{"formula": "rubidium nickel tribromide(11-20) surface", "sg": "P63/mmc, No. 194", "case": "14.5 Å film", "xc": "HSE06", "remark": "not the ground state", "largest spin moment on one atom [μB]": 1.647}
{"formula": "C2H4N2Te2", "sg": "P21/c, No. 14", "xc": "r2SCAN", "remark": "doubtful: it includes the strain energy of another functional's geometry", "formation energy [eV per atom]": 0.2}
{"formula": "C12H22ClNO4", "sg": "P21, No. 4", "xc": "r²SCAN+rVV10", "quadrupole coupling size (Cl) [MHz]": 5.12, "highest NQR line (Cl) [MHz]": 2.67}
{"formula": "Sc5MgPt6", "sg": "Immm", "xc": "r2SCAN", "states at Fermi level with spin-orbit coupling [per eV per atom]": 0.46, "cohesive energy with spin-orbit coupling [eV/atom]": 5.61}
{"formula": "zinc manganese oxide (ZnMn3O7)", "sg": "R-3, No. 148", "case": "(10-14) surface plane, top layer a half-occupied layer of O, then O, a half-occupied layer of Zn, Mn, a half-occupied layer of O and Mn", "xc": "r²SCAN+U", "filled surface states above valence top [eV]": 0.28, "empty surface states below conduction bottom [eV]": 0.62, "tensile surface stress averaged over directions [N/m]": -0.2}
{"formula": "yttrium aluminum germanide (Y5AlGe5)", "sg": "Cmcm, No. 63", "xc": "r2SCAN", "mean Bader charge (Y) [e]": 1.54, "mean Bader charge (Al) [e]": 0.43, "mean Bader charge (Ge) [e]": -1.63}
{"formula": "lanthanum manganese selenide (LaMnSe3)", "sg": "P21/c, No. 14", "xc": "r²SCAN+rVV10", "volume [Å³ per atom]": 27}
{"formula": "MnRuRhSn", "sg": "F-43m", "xc": "r2SCAN", "states at Fermi level with spin-orbit coupling [per eV per atom]": 0.52}
{"formula": "Al3Au2IrZrHf2", "sg": "Amm2, No. 38", "case": "Nb_Zr center, 1 in 4", "xc": "MS1", "density of states within about 0.4 eV of the Fermi level [states/eV per atom]": 0.501}
{"formula": "Sc2As2STe5", "sg": "R3m, No. 160", "xc": "r²SCAN+rVV10", "volume [Å³ per atom]": 27}
{"formula": "rubidium copper sulfide (RbCuS)", "sg": "Pnma, No. 62", "xc": "r²SCAN+rVV10", "quadrupole coupling size (Cu) [MHz]": 50.4, "highest NQR line (Cu) [MHz]": 25.2, "field gradient Vzz (S) [×10²¹ V/m²]": -4.96, "field gradient's asymmetry (S)": 0.40, "quadrupole coupling size (S) [MHz]": 8.32, "highest NQR line (S) [MHz]": 4.27}
{"formula": "Pt3Sn(111) on InTaO4(010) (wolframite structure)", "xc": "r²SCAN+rVV10 with HSE06 band edges", "electron barrier [eV]": 2.22}